Computed values

kagome Bi5Ti3Cs by LDA => volume of the conventional unit cell 256.5 Å³, number of formula units Z 1
K2O [Pnma] by r2SCAN+D4 => volume of the unit cell (12 atoms) 234.9 Å³, volume per atom 19.57 Å³
monoclinic Pb3Sn3S2Se4 [C2, no. 5] by PBEsol => unit cell volume 633.0 Å³, number of formula units Z 2
orthorhombic Fe-Ir-Pd-Ni compound Fe3Ir2PdNi6 [Pmm2, no. 25] by PET-OMat-S (machine-learned potential) => conventional cell volume (Z = 1) 145.8 Å³
KGdCo2O6 [P4/mmm] by SevenNet-0 (machine-learned potential) => unit cell volume (10 atoms) 113.2 Å³
CrMnAlC [P63mc] by PBEsol => unit cell volume 86.24 Å³, number of atoms in the cell 8
orthorhombic TiNb2Ge6 (titanium niobium germanide) [C222, no. 21] by r2SCAN => unit cell volume 288.3 Å³, number of atoms in the cell 18
tetragonal W-Ir compound WIr8 [I4/mmm, no. 139] by r2SCAN => cell volume (18 atoms) 258.2 Å³
rhombohedral BeHgCd2S4 (beryllium mercury cadmium sulfide) [R3m, no. 160] by r2SCAN+rVV10+SOC => volume of the unit cell (hexagonal axes) 534.0 Å³, number of atoms in the cell 24, volume per atom 22.25 Å³
CeSi [Pnma] by PBE+D3 => volume of the conventional unit cell (8 atoms) 178.6 Å³
tetragonal CaAuZn2Si (calcium gold zinc silicide) [I4mm, no. 107] by optB88-vdW => unit cell volume 191.0 Å³, number of formula units Z 2
tetragonal InPb4Te5 (indium lead telluride) [I4/mmm, no. 139] by PET-OMat-S (machine-learned potential) => unit cell volume (20 atoms) 693.8 Å³, volume per atom 34.69 Å³
triclinic Hg6PbAg12Ge5S24 [P1, no. 1] by r2SCANh => cell volume V 1128 Å³, number of formula units Z 1
triclinic Cs4CuNi3As4 (cesium copper nickel arsenide) [P1, no. 1] by PBEsol => cell volume (Z = 1) 350.8 Å³
trigonal ZnGeTeO6 [P312, no. 149] by r2SCAN => unit-cell volume (Z = 1) 97.02 Å³
Cs2PtSn3 [P-62m] by r2SCAN+rVV10 => unit cell volume 234.8 Å³, number of formula units Z 1
hexagonal Sc-Ti-Be compound ScTiBe10 [P6/mmm, no. 191] by r2SCAN => unit-cell volume 118.6 Å³, number of formula units Z 1
rhombohedral LiBiTi2O6 (lithium bismuth titanium oxide) [R3, no. 146] by PBEsol => cell volume (hexagonal axes, Z = 3) 338.8 Å³
tetragonal Ca-Ta-Nb-Ru compound Ca2TaNb3Ru6 [I4mm, no. 107] by PBEsol => volume of the unit cell 403.4 Å³, number of atoms in the cell 24
monoclinic Hf2N2Se [C2/m, no. 12] by HSE06 => unit cell volume 149.5 Å³, number of formula units Z 2, volume per atom 14.95 Å³
tetragonal W-Nb compound W7Nb [P-4m2, no. 115] by rVV10 => cell volume V 136.0 Å³, number of atoms in the cell 8
Li [Im-3m] by optB88-vdW => volume of the unit cell (2 atoms) 39.76 Å³
Au2WSiTe5 [P-1] by r2SCAN+rVV10 => cell volume V 1961 Å³, number of atoms in the cell 72
rhombohedral Zn2PBr [R3m, no. 160] by PET-OMAD-S+D3(BJ) (machine-learned potential) => cell volume (hexagonal axes) 263.6 Å³, number of formula units Z 3, volume per atom 21.96 Å³
hexagonal CeAgGe (cerium silver germanide) [P63mc, no. 186] by PBEsol => unit cell volume 129.4 Å³, number of formula units Z 2
PbCaZr2O6 [I-42m] by MACE-MPA-0 (machine-learned potential) => volume of the unit cell 282.3 Å³, number of atoms in the cell 20, volume per atom 14.11 Å³
orthorhombic SnMo3S4Se4 [Pmm2, no. 25] by PBE+D3(BJ) => unit cell volume 238.6 Å³, number of atoms in the cell 12
SnSb7 [R3m] by PBE => volume of the unit cell (hexagonal axes) 759.0 Å³, number of formula units Z 3
Pt2Ni2Ge3Si [Pm] by r2SCAN => unit cell volume 116.6 Å³, number of formula units Z 1
tetragonal ordered Rb0.5K1.5O [P-4m2, no. 115] by r2SCAN => cell volume (6 atoms) 135.3 Å³, volume per atom 22.55 Å³
ZrCuSiAs [P4/nmm] by r2SCAN => unit cell volume 129.5 Å³, number of atoms in the cell 8, volume per atom 16.18 Å³
monoclinic FePb4Sb6S14 [P21/c, no. 14] by revPBE+D3 (remark: D3 may have made this false) => cell volume 1141 Å³, number of formula units Z 2, volume per atom 22.82 Å³